Q: What does r2SCAN+U give for LaCoAsO6 (space group C2)?
A: The conduction-band effective mass is 11.00 m_e.

Q: What does r2SCAN+D4 give for SrMg4O5 (space group C2/m)?
A: The conduction-band effective mass is 0.39 m_e.